Computed values

[r2SCAN+D3(BJ)] Ba4ClF7 (space group Pm): orientationally averaged electronic relative permittivity εr,∞ = 2.447, long-wavelength refractive index n∞ averaged over polarisation directions = 1.564
[GGA-PBEsol] Ag2LiS4Sb (space group #82) (remark: doubtful): orientationally averaged electronic relative permittivity εr,∞ = 8.676, long-wavelength refractive index n∞ averaged over polarisation directions = 2.946
[r2SCAN meta-GGA] Br4K2NaTl (space group #65): orientationally averaged electronic relative permittivity εr,∞ = 2.976, long-wavelength refractive index n∞ averaged over polarisation directions = 1.725
[GGA-PBEsol] Li2SnSSe2 (space group Imm2) (remark: doubtful): orientationally averaged electronic relative permittivity εr,∞ = 5.816, long-wavelength refractive index n∞ averaged over polarisation directions = 2.412
[GGA-PBEsol] Br4Fr2ILi3 (space group #8): orientationally averaged electronic relative permittivity εr,∞ = 3.189, long-wavelength refractive index n∞ averaged over polarisation directions = 1.786
[GGA-PBEsol] Cs2RbTlPd2S4 (space group Cm), +2.25% shear strain between [001] and [010] (remark: doubtful): orientationally averaged electronic relative permittivity εr,∞ = 7.449, long-wavelength refractive index n∞ averaged over polarisation directions = 2.729
[GGA-PBEsol] HLaO (space group #216): orientationally averaged electronic relative permittivity εr,∞ = 4.965, long-wavelength refractive index n∞ averaged over polarisation directions = 2.228, refractive index difference ne − no = 0.000
[r2SCAN+D3(BJ)] CN2Si (space group #31): orientationally averaged electronic relative permittivity εr,∞ = 5.123, long-wavelength refractive index n∞ averaged over polarisation directions = 2.263